| Crystal | Space group | Case | Theory | Remark | Result |
|---|---|---|---|---|---|
| Mg2RhPd2Zn5 | P4/mbm | - | r²SCAN | - | energy above hull (E_hull) 72 meV atom⁻¹; cohesive energy per atom 2.85 eV per atom; Fermi-level density of states 0.32 per eV per atom; bare linear specific-heat coefficient γb 7.6 mJ/(mol K²); D_calc 7.45 g/cc |
| Sc₂Au₄ZnSn | R3̄m | - | r²SCAN | - | energy above hull (E_hull) 81 meV atom⁻¹; cohesive energy per atom 3.93 eV per atom; Fermi-level density of states 0.44 per eV per atom; bare linear specific-heat coefficient γb 8.24 mJ/(mol K²); D_calc 11.94 g/cc; formation energy per atom including spin-orbit coupling -0.636 eV per atom |
| MnGaMoO₆ | P4₂nm | - | r²SCAN+U | - | S_vib at 50 K 3.6 J/(mol K); S_vib at 100 K 23.4 J/(mol K); S_vib at 200 K 81.0 J/(mol K); S_vib at 298 K 137.7 J/(mol K); S_vib at 600 K 268.2 J/(mol K); S_vib at 1000 K 376.2 J/(mol K) |
| NaCa₂IO₆ | P2₁/c | - | r²SCAN | - | S_vib at 50 K 11 J/(mol K); S_vib at 100 K 46 J/(mol K); S_vib at 200 K 125 J/(mol K); S_vib at 298 K 194 J/(mol K); S_vib at 600 K 344 J/(mol K); S_vib at 1000 K 465 J/(mol K) |
| MgTeO₄ | P2₁/c | element: O | harmonic phonons in HSE06 (as a correction to r²SCAN's) | - | upper edge divided by lower edge of the lowest-frequency gap in the HSE06 phonon spectrum (set to 1 without a gap) 1.01; vibrational zero-point energy (ZPE) with the HSE06 hybrid functional 78.4 meV atom⁻¹; phonon entropy at 298 K calculated with the HSE06 hybrid functional 91.8 J/(mol K); harmonic vibrational specific heat Cv at T = 298 K calculated with HSE06 105.6 J/(mol K); average vibrational frequency of oxygen atoms with the HSE06 hybrid functional 489 cm-1; HSE06 mean force constant of O 266 N/m |
| IrCo₁₂Ga₃ | P4/mmm | - | PBEsol+DMFT | - | Sommerfeld coefficient γ 150.62 mJ/(mol K²) |
| a-AlScOxNy (Al:Sc = 85:15, O:N = 87:13) | - | - | r²SCAN+rVV10 | a learned potential made the glass | vibrational entropy at 300 K 1.62 k_B per atom; zero-point energy per atom 88.5 meV atom⁻¹ |
| MgWN2 | P63/mmc | - | r²SCAN+rVV10, harmonic, at constant volume | - | harmonic vibrational heat capacity at 298 K calculated with r2SCAN 67.6 J/(mol K) |
| CrWB₈ | Pmn2₁ | under 8 GPa | PBEsol+DMFT | - | Sommerfeld coefficient γ 2.66 mJ/(mol K²) |
| Ti₄Pt₃Cu₄ | Immm | - | r²SCAN | - | energy above hull (E_hull) 31 meV atom⁻¹; cohesive energy per atom 5.23 eV per atom; Fermi-level density of states 0.55 per eV per atom; bare linear specific-heat coefficient γb 14.3 mJ/(mol K²); D_calc 11.02 g/cc; formation energy per atom including spin-orbit coupling -0.561 eV per atom |
| GaAlS₃ | R3c | - | r²SCAN | - | lowest optical phonon frequency at Γ (imaginary shown as negative) 107.2 cm-1; direction-averaged CLTE at 300 K 9.768 ppm/°C; Grüneisen parameter at 300 K 1.458; constant-pressure heat capacity at 300 K 111.20 J/(mol K); entropy at 298.15 K 122.80 J/(mol K) |
| YAlB₄ | Cmmm | - | r²SCAN | - | energy above hull (E_hull) 15 meV atom⁻¹; cohesive energy per atom 5.95 eV per atom; Fermi-level density of states 0.12 per eV per atom; bare linear specific-heat coefficient γb 1.62 mJ/(mol K²); D_calc 4.32 g/cc |